DFT results

CoNi8Cu2 (space group C2/m) by r2SCAN => resistivity × MFP, worst axis 9.52 ×10⁻¹⁶ Ω m², spin polarisation of the current 75 %
Ba7SrAu3 (space group Cm) by r2SCAN+rVV10 => resistivity × MFP, worst axis 50.3 ×10⁻¹⁶ Ω m², spin polarisation of the current -18 %
Ba4Au3 (space group R-3m) by r2SCAN => resistivity × MFP, worst axis 28.1 ×10⁻¹⁶ Ω m²
HfTi2Co4As4 (space group Pm) by r2SCAN => resistivity × MFP, worst axis 103 ×10⁻¹⁶ Ω m²